Simulation summary

[DFT (r2SCAN)] La2ScRh4Si3 in P-4m2: number of electrons in occupied 4d states per Rh atom = 8.4, occupied Rh 4d band centre relative to EF = -2.96 eV, number of electrons in occupied 3p states per Si atom = 2.8, occupied Si 3p band centre relative to EF = -3.38 eV
[DFT (r2SCAN)] Zr4Co7Ga6 in Im-3m: number of electrons in occupied 4d states per Zr atom = 3.2, occupied Zr 4d band centre relative to EF = -2.24 eV, number of electrons in occupied 3d states per Co atom = 7.8, occupied Co 3d band centre relative to EF = -2.05 eV, number of electrons in occupied 4s states per Ga atom = 1.2, occupied Ga 4s band centre relative to EF = -6.75 eV
[r2SCAN+rVV10] ordered Sc2BiSb0.5As0.5 in P2/m: number of electrons in occupied 5s states per Sb atom = 1.6, occupied Sb 5s band centre relative to EF = -9.61 eV, number of electrons in occupied 5p states per Sb atom = 4.0, occupied Sb 5p band centre relative to EF = -2.75 eV, number of electrons in occupied 4s states per As atom = 1.6, occupied As 4s band centre relative to EF = -10.98 eV
[r2SCAN+rVV10] Tl5SbSe6 in C2/m: number of electrons in occupied 4p states per Se atom = 4.4, occupied Se 4p band centre relative to EF = -2.68 eV
[r2SCAN+U] Cu2NiO3 in Pmmn: number of electrons in occupied 3d states per Cu atom = 9.3, barycentre of the filled part of the Cu 3d band referenced to the valence band edge Ev = -2.26 eV, number of electrons in occupied 3d states per Ni atom = 8.2, barycentre of the filled part of the Ni 3d band referenced to the valence band edge Ev = -3.22 eV, number of electrons in occupied 2p states per O atom = 5.2, barycentre of the filled part of the O 2p band referenced to the valence band edge Ev = -3.95 eV
[r2SCAN+rVV10] Y8GeP3Te3 in R-3m: number of electrons in occupied 4d states per Y atom = 2.1, number of electrons in occupied 4s states per Ge atom = 1.4, occupied Ge 4s band centre relative to EF = -8.28 eV, number of electrons in occupied 4p states per Ge atom = 3.3, occupied Ge 4p band centre relative to EF = -1.79 eV, number of electrons in occupied 3p states per P atom = 4.0
[r2SCAN+rVV10] PaO2Cl in Cmcm: number of electrons in occupied 6d states per Pa atom = 1.5, barycentre of the filled part of the Pa 6d band referenced to the valence band edge Ev = -3.26 eV, number of electrons in occupied 5f states per Pa atom = 1.5, barycentre of the filled part of the Pa 5f band referenced to the valence band edge Ev = -2.02 eV, number of electrons in occupied 2p states per O atom = 4.5, barycentre of the filled part of the O 2p band referenced to the valence band edge Ev = -2.48 eV
[DFT (r2SCAN)] La2YAlO in P4/mmm: number of electrons in occupied 3p states per Al atom = 2.2, occupied Al 3p band centre relative to EF = -1.49 eV, number of electrons in occupied 2p states per O atom = 4.7, occupied O 2p band centre relative to EF = -5.78 eV
[DFT (r2SCAN)] LaYZn2Ga2 in P-3m1: number of electrons in occupied 3d states per Zn atom = 9.9, occupied Zn 3d band centre relative to EF = -7.42 eV, number of electrons in occupied 4s states per Ga atom = 1.3, occupied Ga 4s band centre relative to EF = -6.43 eV, number of electrons in occupied 4p states per Ga atom = 2.9, occupied Ga 4p band centre relative to EF = -1.94 eV
[DFT (r2SCAN)] BaMg2PtGe in I4mm: number of electrons in occupied 4p states per Ge atom = 4.1, occupied Ge 4p band centre relative to EF = -1.89 eV
[DFT (r2SCAN)] Hf2ZrNi4Bi2Sb2 in I-42m: number of electrons in occupied 5p states per Sb atom = 3.8, barycentre of the filled part of the Sb 5p band referenced to the valence band edge Ev = -2.96 eV
[DFT (r2SCAN)] Pt3Ga in P4/mbm: number of electrons in occupied 5d states per Pt atom = 8.9, occupied Pt 5d band centre relative to EF = -3.40 eV, number of electrons in occupied 4s states per Ga atom = 1.2, occupied Ga 4s band centre relative to EF = -7.20 eV, number of electrons in occupied 4p states per Ga atom = 2.1, occupied Ga 4p band centre relative to EF = -4.91 eV
[r2SCAN+rVV10] C24H16Cl4I2N4O4Ru2 in P-1: number of electrons in occupied 2p states per C atom = 2.6, barycentre of the filled part of the C 2p band referenced to the valence band edge Ev = -5.43 eV, number of electrons in occupied 2p states per O atom = 4.4, barycentre of the filled part of the O 2p band referenced to the valence band edge Ev = -6.38 eV, number of electrons in occupied 5p states per I atom = 5.0, barycentre of the filled part of the I 5p band referenced to the valence band edge Ev = -1.44 eV
[DFT (r2SCAN)] Sc4Ga2S in C2/m: number of electrons in occupied 3d states per Sc atom = 1.9, occupied Sc 3d band centre relative to EF = -1.72 eV, number of electrons in occupied 4s states per Ga atom = 1.2, occupied Ga 4s band centre relative to EF = -6.42 eV, number of electrons in occupied 4p states per Ga atom = 2.7, occupied Ga 4p band centre relative to EF = -1.99 eV
[r2SCAN+rVV10] C10H11BrN3O3Re in P-1: number of electrons in occupied 2p states per N atom = 3.4, barycentre of the filled part of the N 2p band referenced to the valence band edge Ev = -5.31 eV, number of electrons in occupied 1s states per H atom = 0.6, barycentre of the filled part of the H 1s band referenced to the valence band edge Ev = -5.48 eV, number of electrons in occupied 4p states per Br atom = 5.5, barycentre of the filled part of the Br 4p band referenced to the valence band edge Ev = -1.38 eV
[DFT (r2SCAN)] NbPSe in Immm: number of electrons in occupied 4d states per Nb atom = 4.2, occupied Nb 4d band centre relative to EF = -3.68 eV, number of electrons in occupied 3p states per P atom = 3.5, occupied P 3p band centre relative to EF = -4.54 eV, number of electrons in occupied 4p states per Se atom = 4.4, occupied Se 4p band centre relative to EF = -4.06 eV
[r2SCAN+rVV10] C10H10Br2Cl4CuN2 in C2/c: number of electrons in occupied 2p states per N atom = 3.5, barycentre of the filled part of the N 2p band referenced to the valence band edge Ev = -7.25 eV, number of electrons in occupied 1s states per H atom = 0.6, barycentre of the filled part of the H 1s band referenced to the valence band edge Ev = -6.43 eV, number of electrons in occupied 3d states per Cu atom = 9.3, barycentre of the filled part of the Cu 3d band referenced to the valence band edge Ev = -1.74 eV
[r2SCAN+rVV10] Ca2AsBr in C2/c: number of electrons in occupied 4s states per As atom = 1.8, barycentre of the filled part of the As 4s band referenced to the valence band edge Ev = -9.10 eV, number of electrons in occupied 4p states per As atom = 5.0, barycentre of the filled part of the As 4p band referenced to the valence band edge Ev = -0.93 eV, number of electrons in occupied 4p states per Br atom = 5.7, barycentre of the filled part of the Br 4p band referenced to the valence band edge Ev = -4.67 eV
[DFT (r2SCAN)] YScGeO5 in C2/c: number of electrons in occupied 4d states per Y atom = 1.1, barycentre of the filled part of the Y 4d band referenced to the valence band edge Ev = -2.64 eV, number of electrons in occupied 3d states per Sc atom = 1.2, barycentre of the filled part of the Sc 3d band referenced to the valence band edge Ev = -2.46 eV, number of electrons in occupied 4s states per Ge atom = 0.5, barycentre of the filled part of the Ge 4s band referenced to the valence band edge Ev = -6.89 eV
[DFT (r2SCAN)] Co13Ga9 in C2/m: number of electrons in occupied 3d states per Co atom = 7.9, occupied Co 3d band centre relative to EF = -2.24 eV, number of electrons in occupied 4s states per Ga atom = 1.2, occupied Ga 4s band centre relative to EF = -7.33 eV, number of electrons in occupied 4p states per Ga atom = 2.4, occupied Ga 4p band centre relative to EF = -4.09 eV
[DFT (r2SCAN)] Ca2Ni3IrSn4 in P-4m2: number of electrons in occupied 3d states per Ni atom = 9.0, occupied Ni 3d band centre relative to EF = -1.79 eV, number of electrons in occupied 5d states per Ir atom = 8.3, occupied Ir 5d band centre relative to EF = -2.67 eV, number of electrons in occupied 5s states per Sn atom = 1.5, occupied Sn 5s band centre relative to EF = -7.82 eV
[DFT (r2SCAN)] La8Sn2Si in C2/m: number of electrons in occupied 5d states per La atom = 2.3, occupied La 5d band centre relative to EF = -1.39 eV, number of electrons in occupied 4f states per La atom = 0.1, occupied La 4f band centre relative to EF = -1.06 eV, number of electrons in occupied 5s states per Sn atom = 1.3, occupied Sn 5s band centre relative to EF = -7.20 eV
[DFT (r2SCAN)] Sr2InSn in P4/mmm: number of electrons in occupied 5p states per Sn atom = 3.5, occupied Sn 5p band centre relative to EF = -1.63 eV
[DFT (r2SCAN)] IrPt4 in I4/m: number of electrons in occupied 5d states per Ir atom = 7.9, occupied Ir 5d band centre relative to EF = -3.32 eV, number of electrons in occupied 5d states per Pt atom = 8.9, occupied Pt 5d band centre relative to EF = -3.69 eV